Co2UO6 in P-31m by r2SCAN+U → unit-cell volume (Z = 1) 93.24 Å³
AlH3 in Immm by LDA → cell volume 67.48 Å³, number of formula units Z 2
In4Al3P4Bi3 in R3m by PET-MAD-S 1.6 (machine-learned potential) → volume of the unit cell (hexagonal axes) 1185 Å³, number of atoms in the cell 42
ScGa2AlN4 in Pm by LDA → volume of the unit cell 92.71 Å³, number of formula units Z 1, volume per atom 11.59 Å³
CaIrPtGe2 in P4/nmm by PBEsol → cell volume 180.5 Å³, number of formula units Z 2
TaWTcC2N in Amm2 by PBEsol → unit cell volume (12 atoms) 122.3 Å³
MgAl5 in P-62m by OFR2 → cell volume (6 atoms) 100.6 Å³, volume per atom 16.77 Å³
Mg2Cd2HgSeTe4 in Cm by HSE06 → cell volume 666.6 Å³, number of formula units Z 2